{"formula": "ZrPd7", "sg": "P4/mmm", "xc": "DFT (r2SCAN)", "unit cell volume (8 atoms) [Å³]": 123.9}
{"formula": "CoNiCu", "sg": "P3m1", "xc": "DFT (PBEsol)", "unit-cell volume (Z = 1) [Å³]": 32.03, "volume per atom [Å³]": 10.68}
{"formula": "BeC7N2", "sg": "I-4m2", "xc": "DFT (r2SCAN)", "unit cell volume (20 atoms) [Å³]": 116.6}
{"formula": "MnFe2Co9", "sg": "P4/mmm", "xc": "MEAM (force field)", "cell volume V (12 atoms) [Å³]": 135.3, "volume per atom [Å³]": 11.27}